First-principles data

- (Y₀.₂₅La₀.₇₅)₂O₃ (Ia3̄), randomly mixed alloy: DFT-HSE06 calculated SOC-corrected band gap 4.99 eV, calculated smallest direct band-gap energy E_g,dir 5.17 eV, calculated band gap bowing parameter 0.60 eV